We ran r2SCAN+U on Ba3NiSn2O9 (P-3m1) (at 600 K) and found that its frequency at 50% cumulative lattice thermal conductivity for 100 nm grains is 70 1/cm and its frequency at 90% cumulative lattice thermal conductivity for 100 nm grains is 283 1/cm.
When Li₂Si₂O₅ (Pbcn) (at 300 K) is calculated with r2SCAN, the frequency at 50% cumulative lattice thermal conductivity for 100 nm grains is 108 1/cm and the frequency at 90% cumulative lattice thermal conductivity for 100 nm grains is 306 1/cm.
When MnSr₂N₃ (P1̄) (at 600 K) is calculated with r2SCAN, the frequency at 50% cumulative lattice thermal conductivity for 100 nm grains is 67 1/cm and the frequency at 90% cumulative lattice thermal conductivity for 100 nm grains is 211 1/cm.
When Y3MnAlS7 (P63) (at 600 K) is calculated with r2SCAN, the frequency at 50% cumulative lattice thermal conductivity for 100 nm grains is 45 1/cm and the frequency at 90% cumulative lattice thermal conductivity for 100 nm grains is 120 1/cm.
When DyNaS₂ (R3̄m) (at 300 K) is calculated with r2SCAN, the frequency at 50% cumulative lattice thermal conductivity for 100 nm grains is 78 1/cm and the frequency at 90% cumulative lattice thermal conductivity for 100 nm grains is 156 1/cm.
When Mn₄Be₃Si₃O₁₂Se (P4̄3n) (at 600 K) is calculated with r2SCAN+U, the frequency at 50% cumulative lattice thermal conductivity for 100 nm grains is 65 1/cm and the frequency at 90% cumulative lattice thermal conductivity for 100 nm grains is 200 1/cm.
When Mg₂SrO₃ (Immm) (at 300 K) is calculated with r2SCAN, the frequency at 50% cumulative lattice thermal conductivity for 100 nm grains is 220 1/cm and the frequency at 90% cumulative lattice thermal conductivity for 100 nm grains is 437 1/cm.
We ran r2SCAN+U on ilmenite-type MnSnO3 (R-3) (at 300 K) and found that its frequency at 50% cumulative lattice thermal conductivity for 100 nm grains is 83 1/cm and its frequency at 90% cumulative lattice thermal conductivity for 100 nm grains is 212 1/cm.
We ran r2SCAN on PrSr₂SbO₆ (P2₁/c) (at 600 K) and found that its frequency at 50% cumulative lattice thermal conductivity for 100 nm grains is 63 1/cm and its frequency at 90% cumulative lattice thermal conductivity for 100 nm grains is 347 1/cm.
We ran r2SCAN+U on UB₄O₈ (C2/c) (at 600 K) and found that its frequency at 50% cumulative lattice thermal conductivity for 100 nm grains is 185 1/cm and its frequency at 90% cumulative lattice thermal conductivity for 100 nm grains is 649 1/cm.
When RhF₃ (R3̄c) (at 600 K) is calculated with r2SCAN, the frequency at 50% cumulative lattice thermal conductivity for 100 nm grains is 93 1/cm and the frequency at 90% cumulative lattice thermal conductivity for 100 nm grains is 183 1/cm.
When GaCuTeS (Cc) (at 300 K) is calculated with r2SCAN, the frequency at 50% cumulative lattice thermal conductivity for 100 nm grains is 48 1/cm and the frequency at 90% cumulative lattice thermal conductivity for 100 nm grains is 106 1/cm.
When W₂CuLi₂O₈ (P1̄) (at 600 K) is calculated with r2SCAN, the frequency at 50% cumulative lattice thermal conductivity for 100 nm grains is 66 1/cm and the frequency at 90% cumulative lattice thermal conductivity for 100 nm grains is 361 1/cm.
When Ca2YNbO6 (P21/c) (at 300 K) is calculated with r2SCAN, the frequency at 50% cumulative lattice thermal conductivity for 100 nm grains is 84 1/cm and the frequency at 90% cumulative lattice thermal conductivity for 100 nm grains is 272 1/cm.
We ran r2SCAN+U on Ca2MoF8 (C2/m) (at 300 K) and found that its frequency at 50% cumulative lattice thermal conductivity for 100 nm grains is 61 1/cm and its frequency at 90% cumulative lattice thermal conductivity for 100 nm grains is 258 1/cm.
We ran r2SCAN on Ti3Ni4Bi4 (I-42m) (at 600 K) and found that its frequency at 50% cumulative lattice thermal conductivity for 100 nm grains is 53 1/cm and its frequency at 90% cumulative lattice thermal conductivity for 100 nm grains is 108 1/cm.